Computed values

* tetragonal BaGaAlSe4 (P4/nbm, #125), evaluated at temperature T = 600 K: r²SCAN+rVV10 phonon thermal conductivity along the a axis 0.93 W m⁻¹ K⁻¹, phonon thermal conductivity along b 0.93 W m⁻¹ K⁻¹, lattice thermal conductivity along the c axis 2.3 W m⁻¹ K⁻¹
* Sc3Cu2Zn (P4/mmm), -0.5% uniaxial strain along [110]: HSE06 lowest ω_opt(Γ) (< 0 if imaginary) 103.7 cm-1
* rhombohedral Na2MnGeCl6 (R3, #146): HSE06 largest absolute integrated magnetization in any Mn atomic sphere 4.47 Bohr magnetons
* tetragonal Zn2Ta2NF11 (I4/mmm, #139): r²SCAN hole self-trapping energy 1.54 eV, ε_STH − ε_VBM 3.24 eV
* Ca2Ir3Al9 (Cmcm), neutral Al vacancy, site 8f at 0 0.33 0.04, Al-rich: r²SCAN formation energy before relaxation 2.79 eV, total magnetic moment change ΔM 0.0 Bohr magnetons
* rhombohedral In3CrO6 (R-3, #148): r²SCAN+U shear modulus G 72.1 GPa, elastic modulus (E) 191 GPa, Poisson coefficient 0.32, ρ 6.68 g/cm³, bulk modulus −V(∂P/∂V) 178 GPa, elastic anisotropy (universal index) 0.24
* monoclinic Cd2TcBr8 (C2/m, #12): r²SCAN+rVV10 shifted to the HSE06 gap static index of refraction (electronic only) 2.17, optical dielectric constant 4.70, refractive index at a wavelength of 589 nm 2.36, long-wavelength birefringence 0.065, birefringence Δn at 589 nm 0.098, lowest photon energy with direct absorption coefficient α_dir ≥ 1 μm⁻¹ 2.48 eV
* triclinic MgAu8Al2 (P-1, #2): r²SCAN average QTAIM atomic volume of Mg 5.9 Å³, average QTAIM atomic volume of Au 21.7 Å³, average QTAIM atomic volume of Al 6.0 Å³
* TbAlTeO6 (P312): r²SCAN (remark: 4f levels left out) E_hull 0.0 meV atom⁻¹, ρ 6.32 g/cm³, formation energy per atom including spin-orbit coupling -2.588 eV atom⁻¹
* triclinic Ti3Pd4Au2 (P-1, #2): r²SCAN average QTAIM atomic volume of Ti 10.0 Å³, average QTAIM atomic volume of Pd 17.7 Å³, average QTAIM atomic volume of Au 20.0 Å³
* orthorhombic PdCuAl (Cmcm, #63): r²SCAN shear modulus G 58.0 GPa, elastic modulus (E) 156 GPa, Poisson coefficient 0.34, ρ 8.19 g/cm³, bulk modulus −V(∂P/∂V) 165 GPa, elastic anisotropy (universal index) 2.4
* hexagonal Er3CuSiS7 (P6_3, #173): HSE06 (remark: 4f levels left out) computed minimum direct band gap 3.08 eV, computed band-gap energy (incl. SOC) 2.79 eV
* tetragonal Ca2PtGa12 (P4/mmm, #123): r²SCAN free-carrier plasma energy without interband screening 5.01 eV, minimum unscreened ħω_p over polarizations 2.32 eV, lowest plasmon excitation energy 14.01 eV, solar-weighted absorptance of an optically thick sample 37 %, visible light transmission (VLT) through a 10 nm film 16 %, hyperbolic bandwidth 0.00 eV
* hexagonal ordered Mg1.5Cd1.5Rh (P-62m, #189): r²SCAN free-carrier plasma energy without interband screening 5.63 eV, minimum unscreened ħω_p over polarizations 4.37 eV, lowest plasmon excitation energy 9.24 eV, plasmonic quality factor −ε_1/ε_2 at 633 nm 0.59, solar-weighted absorptance of an optically thick sample 32 %, visible light transmission (VLT) through a 10 nm film 29 %
* V2CuGa (Pmmm): r²SCAN largest sphere-integrated spin magnetisation 1.39 Bohr magnetons
* tetragonal Cu4Au4Ge (I4/mmm, #139): r²SCAN free-carrier plasma energy without interband screening 6.77 eV, minimum unscreened ħω_p over polarizations 6.18 eV, plasmonic quality factor −ε_1/ε_2 at 633 nm 1.3, solar-weighted absorptance of an optically thick sample 23 %, visible light transmission (VLT) through a 10 nm film 32 %, hyperbolic bandwidth 0.00 eV
* ilmenite-type ZnGeO3 (R-3), F on O's site, in the growth that favours it most: r²SCAN with HSE06 band edges defect formation energy ΔH_D,q (q = +1, E_F = E_V) -2.70 eV, defect formation energy ΔH_D,q (q = 0, E_F = E_V) 1.70 eV
* amorphous Ge16Sb14Se70: a learned potential mass density 4.419 g/cm³, atom density 31.701 atoms/nm³
* Pb2PdO6 (Pnnm): r²SCAN hole effective mass along b 1.5 m_e, m_h* (∥ a) 3.5 m_e, c-axis hole effective mass 36 m_e
* MgNi7B16O32 (C2): r²SCAN+U E_f -2.33 eV atom⁻¹
* monoclinic BaFe(AsO4)2 (C2, #5): r²SCAN+U (remark: has imaginary modes) largest imaginary phonon frequency -37 cm-1, maximum phonon wavenumber 900 cm-1, highest LO phonon frequency at Γ 892 cm-1
* monoclinic K2LaUTe4 (P2/m, #10): r²SCAN+rVV10 net magnetization 0.12 T
* monoclinic C2H5O3Re (P2_1/c, #14): HSE06 computed bandgap energy 5.05 eV
* kotulskite (PdTe) (P63/mmc): r²SCAN unit-cell parameter a 4.184 Å, c lattice constant 5.736 Å, ρ 8.938 g/cm³, mean distance to the closest neighbouring atom 2.809 Å, minimum atomic pair distance r_min 2.809 Å; vs lab value: a = 4.152, c = 5.672 Å (NiAs type, 298 K), density 9.18 g/cm³ (kotulskite, nickeline type)
* orthorhombic Zn13Ga3 (Amm2, #38): r²SCAN average QTAIM atomic volume of Zn 16.8 Å³, average QTAIM atomic volume of Ga 18.8 Å³
* triclinic C10H8N2O8Se2V2 (P-1, #2): HSE06 computed minimum direct band gap 3.07 eV
* film of V3Sn(110) (Pm-3n) on Ni3S2(01-12) (R32): r²SCAN+rVV10 interface separation energy 4.55 J/m², closest atomic contact across the interface 2.25 Å, interfacial contact potential -1.22 eV
* wurtzite aluminium nitride, Hf–Si defect pair (HfAl–SiAl): HSE06 pairing energy (Fermi level at the valence band maximum, energy released on pairing) -0.49 eV, pairing energy (Fermi level in the middle of the gap, energy released on pairing) -0.49 eV, pairing energy (neutral pair from neutral constituents, energy released on pairing) 1.06 eV
* orthorhombic SbAs3 (Pmmn, #59): r²SCAN absorption cross section per particle volume (C_abs/V) for a small sphere immersed in water, 400 to 700 nm 6.6 μm²/μm³, absorption cross section per particle volume (C_abs/V) for a small sphere immersed in water, 700 to 1350 nm 2.4 μm²/μm³
* tetragonal Ca10Si6F (I-42m, #121): r²SCAN principal EFG component V_zz at the F site 1.02 ×10²¹ V/m², asymmetry parameter of the electric field gradient at F 0.00
* film of PrH2(110) (Fm-3m) on HfB2(10-11) (P6/mmm): r²SCAN+rVV10 interface separation energy 1.64 J/m², closest atomic contact across the interface 2.14 Å, interfacial contact potential -2.57 eV
* AgCuS (Pnma): r²SCAN with spin–orbit coupling (remark: The undoped crystal's own electrons and holes change the coefficient by 10 μV/K or more up to 10¹⁸ per cm³ at 600 K and up to 10¹⁹ at 900 K, and the second set's often at heavier doping and lower temperature too. Those values, of which some even have their sign reversed, hang on the gap, and on giving electrons and holes the same relaxation time. r2SCAN usually makes a gap too narrow) intrinsic thermopower at 600 K -34 μV K⁻¹, intrinsic thermopower at 900 K -74 μV K⁻¹